Simulation summary

1. rhombohedral O$_{6}$PoRb$_{6}$ (R$\bar{3}$): r2SCAN r2SCAN gap without the coupling 1.55 eV